Crystal; Symmetry; Method; Formation energy [eV per atom]
Sr3SnO4; Cmc21; r²SCAN; -2.59
YbPdO3; Cmcm; r²SCAN; -1.91
YAuGe; Imm2; r²SCAN; -0.88
Ta2W; I4/mmm; MACE-MPA-0 (machine-learned potential); -0.08